First-principles data

Crystal; Symmetry; Case; Method; Remark; Result; experimental value
zinc blende AlAs; -; -; DFT (r2SCAN); -; "strongest infrared line 358 cm-1; strongest infrared line's intensity 695 km/mol; total infrared intensity 695 km/mol; highest polar longitudinal frequency 399 cm-1"; zone-centre LO phonon 49.6 meV (single crystal, 300 K, infrared reflectivity)
ordered Hf₀.₅Zr₀.₅O₂; P2₁, #4; substitutional boron on the zirconium site; DD-RSH-CAM; -; "zero phonon line (electron capture at charge 0) 4.68 eV; mean phonon energy (electron capture at charge 0) 59 meV; emission width at 300 K (electron capture at charge 0) 0.81 eV"; -
rhombohedral Sr₃Pt₇Sn₂; R-3m, #166; -; DFT (r2SCAN); -; states at the Fermi level 0.34 per eV per atom; -
a-Sb₅Te₄₇Se₄₈; -; -; r2SCAN+rVV10; a learned potential made the glass; density 5.20 g/cm³; -
tetragonal BaPdAlSi₂; I-4m2, #119; (100) facet, 8.6 Å slab; PBEsol+SOC; -; work function 3.54 eV; -
rhombohedral Ba₃CaRuO₆; R-3c, #167; -; DFT (r2SCAN); -; "hole mass (in the ab plane) 7.8 m_e; hole mass (along c) 1.8 m_e"; -
monoclinic CsVS₂; C2/c, #15; -; r2SCAN+rVV10; -; "electron density of states mass 7.7 m_e; effective density of conduction states at 300 K 5.3e+20 per cm³; distance to the next conduction band 0.79 eV; hole mass 4.8 m_e; hole density of states mass 10 m_e; effective density of valence states at 300 K 8e+20 per cm³"; -
trigonal MoTi₂Se₃Te₃; P3m1, #156; -; rev-vdW-DF2; -; volume 23.6 Å³/atom; -
cubic Pt₇Cu; Fm-3m, #225; -; DFT (r2SCAN); -; "highest phonon frequency 206 cm-1; mean phonon frequency 124 cm-1; Debye temperature of the mean phonon frequency 238 K; widest phonon gap 0 cm-1; zero point energy 23.1 meV/atom; isochoric specific heat at 298 K 0.135 J/(g K)"; -
monoclinic KTl₂UCl₈; P2/m, #10; -; r2SCAN+rVV10; -; site moments (U) 1.10 μB; -
LiZrRhPb; F-43m; on the lattice of LiZrRhSn; DFT (PBEsol); -; lowest optical phonon at the zone centre (negative if imaginary) 159.3 cm⁻¹; -
orthorhombic AgMnTe₂; Ibam, #72; -; hybrid DFT (HSE06); -; theoretical gap of one spin 2.07 eV; -
cubic LaYAgGa; F-43m, #216; -; DFT (r2SCAN); -; "elastic constant (C11) 93.0 GPa; elastic constant (C12) 47.6 GPa; elastic constant (C44) 27.2 GPa"; -
monoclinic Y₆C₂O₂N; C2/m, #12; -; DFT (r2SCAN); -; "shear modulus 84.9 GPa; Young's modulus 206 GPa; Poisson ratio 0.22; density 5.45 g/cm³; hydrostatic bulk modulus 121 GPa; universal anisotropy index 0.08"; -
Ba2IrH5; I4mm; -; DFT (r2SCAN); -; "gap slope with pressure 2.2 meV/GPa; theoretical gap slope with log volume -0.09 eV; theoretical least direct gap slope with log volume -0.09 eV; hydrostatic bulk modulus 38.6 GPa"; -
tetragonal Y₅Te; P4/mmm, #123; -; DFT (r2SCAN); -; "interband ε2 (3 eV) 8.5; interband ε2 (5 eV) 7.1"; -